DFT results

At the PBEsol level, Ba$_3$Mn$_2$O$_3$S$_4$ (P6$_3$) shows a net spin moment of 0.5 μB/atom.
At the r2SCAN+rVV10 level, Rb$_2$PtAs$_2$ (Cmcm) shows a net spin moment of 0.0 μB/atom.